With r2SCAN, we obtain for Nb5Pt3 (space group Fmmm) a conventional cell volume of 1082 Å³, a number of atoms in the cell of 64 and a volume per atom of 16.90 Å³.